DFT (r2SCAN) run on Gd3Sb5O12 (I-43m) finished: field gradient Vzz (Gd) = -24.4 ×10²¹ V/m², field gradient's asymmetry (Gd) = 0.00, quadrupole coupling size (Gd) = 750 MHz, highest NQR line (Gd) = 375 MHz
DFT (r2SCAN) run on monoclinic Ge2ON2 (Cc) finished: field gradient Vzz (O) = 11.4 ×10²¹ V/m², field gradient's asymmetry (O) = 0.64, quadrupole coupling size (O) = 7.06 MHz, highest NQR line (O) = 1.98 MHz
r2SCAN+rVV10 run on rhombohedral RbInAl2Cl8 (R-3) finished: field gradient Vzz (Rb) = -3.02 ×10²¹ V/m², field gradient's asymmetry (Rb) = 0.00, quadrupole coupling size (Rb) = 9.75 MHz, highest NQR line (Rb) = 4.87 MHz, field gradient Vzz (In) = 0.47 ×10²¹ V/m², field gradient's asymmetry (In) = 0.00
r2SCAN+rVV10 run on orthorhombic Sr2HgAsP (Cmc21) finished: field gradient Vzz (As) = -16.9 ×10²¹ V/m², field gradient's asymmetry (As) = 0.93, quadrupole coupling size (As) = 127 MHz, highest NQR line (As) = 72.0 MHz, field gradient Vzz (P) = -7.39 ×10²¹ V/m², field gradient's asymmetry (P) = 0.61
r2SCAN+rVV10 run on monoclinic K2Ce2PuS6 (C2/m) finished: field gradient Vzz (K) = -1.34 ×10²¹ V/m², field gradient's asymmetry (K) = 0.04, quadrupole coupling size (K) = 1.95 MHz, highest NQR line (K) = 0.974 MHz
DFT (r2SCAN) run on MgCoIn (Pmmm) finished: field gradient Vzz (Mg) = 2.79 ×10²¹ V/m², field gradient's asymmetry (Mg) = 0.67, quadrupole coupling size (Mg) = 13.4 MHz, highest NQR line (Mg) = 3.76 MHz, field gradient Vzz (Co) = 2.60 ×10²¹ V/m², field gradient's asymmetry (Co) = 0.79
DFT (r2SCAN) run on Ba2(HF2)(PF6)F2 (P-1) finished: field gradient Vzz (Ba) = -9.36 ×10²¹ V/m², field gradient's asymmetry (Ba) = 0.38, quadrupole coupling size (Ba) = 53.4 MHz, highest NQR line (Ba) = 27.3 MHz, field gradient Vzz (P) = 0.53 ×10²¹ V/m², field gradient's asymmetry (P) = 0.42
r2SCAN+rVV10 run on monoclinic Rb2NaYCl6 (P21/c) finished: field gradient Vzz (Rb) = 1.51 ×10²¹ V/m², field gradient's asymmetry (Rb) = 0.76, quadrupole coupling size (Rb) = 4.89 MHz, highest NQR line (Rb) = 2.67 MHz, field gradient Vzz (Na) = -0.076 ×10²¹ V/m², field gradient's asymmetry (Na) = 0.40
DFT (r2SCAN) run on cubic Fr2NaRhF6 (Fm-3m) finished: field gradient Vzz (Fr) = 0.00 ×10²¹ V/m², field gradient Vzz (Na) = 0.00 ×10²¹ V/m², field gradient Vzz (Rh) = 0.00 ×10²¹ V/m², field gradient Vzz (F) = 15.3 ×10²¹ V/m², field gradient's asymmetry (F) = 0.00
r2SCAN+U+rVV10 run on rhombohedral HgMn3I8 (R-3m) finished: field gradient Vzz (Mn) = -0.31 ×10²¹ V/m², quadrupole coupling size (Mn) = 2.48 MHz, highest NQR line (Mn) = 0.744 MHz
DFT (r2SCAN) run on orthorhombic YNbCo2Sb2 (Pmn21) finished: field gradient Vzz (Y) = -2.19 ×10²¹ V/m², field gradient's asymmetry (Y) = 0.04, field gradient Vzz (Nb) = 1.46 ×10²¹ V/m², field gradient's asymmetry (Nb) = 0.30, quadrupole coupling size (Nb) = 11.3 MHz, highest NQR line (Nb) = 1.87 MHz
DFT (r2SCAN) run on GaGeV8S16 (P-4m2) finished: field gradient Vzz (Ga) = 0.47 ×10²¹ V/m², field gradient's asymmetry (Ga) = 0.57, quadrupole coupling size (Ga) = 1.95 MHz, highest NQR line (Ga) = 1.02 MHz, field gradient Vzz (Ge) = -0.53 ×10²¹ V/m², field gradient's asymmetry (Ge) = 0.81
DFT (r2SCAN) run on hexagonal Ta2SiC (P63/mmc) finished: field gradient Vzz (C) = -0.06 ×10²¹ V/m², field gradient's asymmetry (C) = 0.00
r2SCAN+rVV10 run on orthorhombic K2Th2S5 (Cmce) finished: field gradient Vzz (K) = -2.06 ×10²¹ V/m², field gradient's asymmetry (K) = 0.72, quadrupole coupling size (K) = 3.01 MHz, highest NQR line (K) = 1.63 MHz, field gradient Vzz (Th) = -6.76 ×10²¹ V/m², field gradient's asymmetry (Th) = 0.14
r2SCAN+rVV10 run on MgCdTeSe (Cc) finished: field gradient Vzz (Mg) = -0.53 ×10²¹ V/m², field gradient's asymmetry (Mg) = 0.63, quadrupole coupling size (Mg) = 2.55 MHz, highest NQR line (Mg) = 0.717 MHz, field gradient Vzz (Cd) = 0.56 ×10²¹ V/m², field gradient's asymmetry (Cd) = 0.78
DFT (r2SCAN) run on orthorhombic SrRh2Al5 (Immm) finished: field gradient Vzz (Sr) = 6.82 ×10²¹ V/m², field gradient's asymmetry (Sr) = 0.15, quadrupole coupling size (Sr) = 50.3 MHz, highest NQR line (Sr) = 8.36 MHz, field gradient Vzz (Rh) = 1.20 ×10²¹ V/m², field gradient's asymmetry (Rh) = 0.76
DFT (r2SCAN) run on orthorhombic MgPdPt2O6 (Cmmm) finished: field gradient Vzz (Mg) = 1.96 ×10²¹ V/m², field gradient's asymmetry (Mg) = 0.41, quadrupole coupling size (Mg) = 9.42 MHz, highest NQR line (Mg) = 2.74 MHz
r2SCAN+rVV10 run on CsAg2IBr2 (P21/m) finished: field gradient Vzz (I) = 25.8 ×10²¹ V/m², field gradient's asymmetry (I) = 0.39, quadrupole coupling size (I) = 428 MHz, highest NQR line (I) = 125 MHz
DFT (r2SCAN) run on orthorhombic Ta2Nb3Mo (Cmmm) finished: field gradient Vzz (Mo) = -1.21 ×10²¹ V/m², field gradient's asymmetry (Mo) = 0.44, quadrupole coupling size (Mo) = 0.641 MHz, highest NQR line (Mo) = 0.186 MHz
DFT (r2SCAN) run on orthorhombic indium phosphate (Pnma) finished: field gradient Vzz (In) = -14.0 ×10²¹ V/m², field gradient's asymmetry (In) = 0.97, quadrupole coupling size (In) = 262 MHz, highest NQR line (In) = 40.1 MHz, field gradient Vzz (P) = 1.35 ×10²¹ V/m², field gradient's asymmetry (P) = 0.83
r2SCAN+rVV10 run on cubic Zr3GeTe3 (I4132) finished: field gradient Vzz (Zr) = 1.72 ×10²¹ V/m², field gradient's asymmetry (Zr) = 0.39, quadrupole coupling size (Zr) = 7.32 MHz, highest NQR line (Zr) = 2.13 MHz, field gradient Vzz (Ge) = 0.32 ×10²¹ V/m², field gradient's asymmetry (Ge) = 0.00
DFT (r2SCAN) run on rhombohedral ordered La2AgIn0.5Al0.5 (R-3m) finished: field gradient Vzz (Ag) = -0.18 ×10²¹ V/m², field gradient's asymmetry (Ag) = 0.00, field gradient Vzz (In) = 0.25 ×10²¹ V/m², field gradient's asymmetry (In) = 0.00, quadrupole coupling size (In) = 4.65 MHz, highest NQR line (In) = 0.776 MHz
DFT (r2SCAN) run on hexagonal MgTi5Ga3 (P63/mcm) finished: field gradient Vzz (Mg) = -0.41 ×10²¹ V/m², field gradient's asymmetry (Mg) = 0.00, quadrupole coupling size (Mg) = 1.99 MHz, highest NQR line (Mg) = 0.597 MHz, field gradient Vzz (Ga) = -3.16 ×10²¹ V/m², field gradient's asymmetry (Ga) = 0.12
DFT (r2SCAN) run on Ca2AlSi3 (Imm2) finished: field gradient Vzz (Al) = 0.86 ×10²¹ V/m², field gradient's asymmetry (Al) = 0.54, quadrupole coupling size (Al) = 3.06 MHz, highest NQR line (Al) = 0.875 MHz
DFT (r2SCAN) run on BaMg6Sn4 (P-6m2) finished: field gradient Vzz (Ba) = -8.78 ×10²¹ V/m², field gradient's asymmetry (Ba) = 0.00, quadrupole coupling size (Ba) = 50.1 MHz, highest NQR line (Ba) = 25.0 MHz
DFT (r2SCAN) run on Am5Ru2O12 (C2/m) finished: field gradient Vzz (Ru) = 3.88 ×10²¹ V/m², field gradient's asymmetry (Ru) = 0.52, quadrupole coupling size (Ru) = 43.2 MHz, highest NQR line (Ru) = 12.4 MHz
r2SCAN+U run on MnIn2HfO6 (R3) finished: field gradient Vzz (Mn) = 2.70 ×10²¹ V/m², field gradient's asymmetry (Mn) = 0.00, quadrupole coupling size (Mn) = 21.5 MHz, highest NQR line (Mn) = 6.45 MHz, field gradient Vzz (Hf) = 11.2 ×10²¹ V/m², field gradient's asymmetry (Hf) = 0.00
DFT (r2SCAN) run on hexagonal BaMg6Ga4 (P-6m2) finished: field gradient Vzz (Ba) = -1.03 ×10²¹ V/m², field gradient's asymmetry (Ba) = 0.00, quadrupole coupling size (Ba) = 5.90 MHz, highest NQR line (Ba) = 2.95 MHz
DFT (r2SCAN) run on monoclinic Na3AgHf2Se6 (C2/m) finished: field gradient Vzz (Ag) = 2.20 ×10²¹ V/m², field gradient's asymmetry (Ag) = 0.21, field gradient Vzz (Hf) = -2.71 ×10²¹ V/m², field gradient's asymmetry (Hf) = 0.30, quadrupole coupling size (Hf) = 221 MHz, highest NQR line (Hf) = 46.9 MHz
DFT (r2SCAN) run on TbPd2Ga (Pnma) finished: field gradient Vzz (Pd) = -6.33 ×10²¹ V/m², field gradient's asymmetry (Pd) = 0.75, quadrupole coupling size (Pd) = 101 MHz, highest NQR line (Pd) = 27.8 MHz, field gradient Vzz (Ga) = 4.98 ×10²¹ V/m², field gradient's asymmetry (Ga) = 0.11
r2SCAN+rVV10 run on Sr3Mn2Cu2Sb4 (P-3m1) finished: field gradient Vzz (Mn) = -0.92 ×10²¹ V/m², field gradient's asymmetry (Mn) = 0.00, quadrupole coupling size (Mn) = 7.34 MHz, highest NQR line (Mn) = 2.20 MHz, field gradient Vzz (Cu) = 7.96 ×10²¹ V/m², field gradient's asymmetry (Cu) = 0.00
DFT (r2SCAN) run on tetragonal Ti3TaIr2 (P4/mmm) finished: field gradient Vzz (Ta) = 27.8 ×10²¹ V/m², field gradient's asymmetry (Ta) = 0.00, quadrupole coupling size (Ta) = 2135 MHz, highest NQR line (Ta) = 457 MHz